Calculated properties

- α-Zn3P2 (P42/nmc), temperature: 900, bands: hse06, carriers: holes, doping: 19: AMSET without the carriers' screening of phonons (r²SCAN's bands fitted to HSE06's, with spin-orbit coupling) Seebeck coefficient with 10¹⁹ holes per cm³ at 900 K by AMSET 489 μV/K, peak power factor with holes at 900 K by AMSET 21.2 μW/(cm K²), peak power factor with holes at 900 K by AMSET along the best axis 21.8 μW/(cm K²), ratio of the best axis's peak power factor with holes at 900 K by AMSET to the worst axis's at that doping 1.1, peak figure of merit with holes at 900 K for an assumed lattice 1.14